DFT results

CrAsSe in Pca21 was studied in r²SCAN, where its effective hole mass parallel to a equals 0.49 m_0, its hole eff. mass (c direction) equals 0.52 m_0 and its hole effective mass along b equals 0.56 m_0. Na3InP2O8 in C2/m was studied in r²SCAN, where its hole effective mass along b equals 1.7 m_0, its hole effective mass at 21° from [101] equals 2.1 m_0 and its hole effective mass at 10° from [10−1] equals 5.0 m_0. Within r²SCAN+rVV10, NiLa2SiI2 in P3m1 is found to have an in-plane (ab) hole effective mass of 0.59 m_0. Within r²SCAN+rVV10, Ca4GeI4 in C2/m is found to have a hole effective mass along b of 0.30 m_0, a hole effective mass m_h* at 10° from [100] of 9.8 m_0 and an effective mass of holes at 10° to the ab-plane normal of 16 m_0. Pb2FeC6N6 in P-3 was studied in r²SCAN+rVV10, where its in-plane (ab) hole effective mass equals 7.3 m_0 and its hole eff. mass (c direction) equals 3.5 m_0. Ca2SrSbO6 in P1 was studied in r²SCAN, where its hole effective mass at 25° from the normal to the bc plane equals 5.4 m_0, its hole effective mass at 16° from [01−1] equals 16 m_0 and its hole effective mass at 13° from [1−1−1] equals 17 m_0. Within r²SCAN, CaP2 in P21/c is found to have an effective mass of holes along c* of 0.42 m_0, a hole effective mass along b of 0.80 m_0 and an effective hole mass parallel to a of 2.6 m_0. LiMnAlH6 in P21/c was studied in r²SCAN, where its effective hole mass parallel to a equals 6.8 m_0 and its hole effective mass along b equals 21 m_0. Within r²SCAN+rVV10, AsI3F6 in P-1 is found to have a hole effective mass at 10° from [111] of 1.4 m_0, a hole effective mass at 30° from the normal to the bc plane of 2.4 m_0 and a hole effective mass at 18° from [01−1] of 40 m_0. CuHo3GeS7 in P63 was studied in r²SCAN, where its in-plane (ab) hole effective mass equals 0.90 m_0 and its hole eff. mass (c direction) equals 3.1 m_0. TmTlSe2 in R-3m was studied in r²SCAN+rVV10, where its in-plane (ab) hole effective mass equals 0.48 m_0 and its hole eff. mass (c direction) equals 0.15 m_0. NaCr2CmO8 in I-4m2 was studied in r²SCAN, where its hole eff. mass (c direction) equals 3.4 m_0. Within r²SCAN+U, LiLuMnO3 in Cmcm is found to have an effective hole mass parallel to a of 5.6 m_0, a hole eff. mass (c direction) of 9.6 m_0 and a hole effective mass along b of 32 m_0. TiCeNaO4 in P4/nmm was studied in r²SCAN+U, where its in-plane (ab) hole effective mass equals 2.7 m_0. PbK2SeS in P21/m was studied in r²SCAN+rVV10, where its hole effective mass along b equals 0.42 m_0, its hole effective mass at 6 degrees from the crystallographic c direction equals 2.8 m_0 and its hole effective mass at 6° from the normal to the bc plane equals 4.5 m_0. TiNpMnO6 in P-31c was studied in r²SCAN+U, where its in-plane (ab) hole effective mass equals 5.9 m_0 and its hole eff. mass (c direction) equals 4.5 m_0.